Compound; Symmetry; Theory; Result
Ni2PdRuSi8; P4/mmm; PBE; "unit-cell volume 174.0 Å³; number of formula units Z 1; volume per atom 14.50 Å³"
AlAs3GaIn; Imm2; PBEsol; unit cell volume (Z = 2) 294.1 Å³
ordered Mg0.4Cd0.6S; R3m; MS1; "volume of the unit cell (hexagonal axes) 736.6 Å³; number of atoms in the cell 30; volume per atom 24.55 Å³"
cesium hexafluorobismuthate; Fm-3m; r²SCAN; "conventional cell volume 993.6 Å³; number of formula units Z 4"